Calculated properties

- NaHf2Al7Si (space group P4/nmm): DFT-r2SCAN unit cell volume 390.3 Å³, number of atoms in the cell 22
- SrAl2S4 (space group Fddd): DFT-HSE06 unit cell volume 5268 Å³, number of atoms in the cell 224, volume per atom 23.52 Å³
- NiRu (space group P4/mmm): SevenNet-0 (machine-learned potential) unit cell volume 25.00 Å³, number of atoms in the cell 2
- ordered In0.5Al0.5P0.25As0.75 (space group No. 156): CAM-B3LYP unit cell volume 198.8 Å³, number of atoms in the cell 8, volume per atom 24.85 Å³
- CrZn4Se5 (space group No. 8): DFT-r2SCAN unit cell volume 461.0 Å³, number of atoms in the cell 20
- Ti3K5O8 (space group No. 2): r²SCAN+rVV10 unit cell volume 335.8 Å³, number of atoms in the cell 16, volume per atom 20.99 Å³
- Ni3Fe3P2 (space group No. 5): DFT-r2SCAN unit cell volume 355.8 Å³, number of formula units Z 4
- AlIn3NP3 (space group No. 8): DFT-PBEsol unit cell volume 344.2 Å³, number of formula units Z 2, volume per atom 21.51 Å³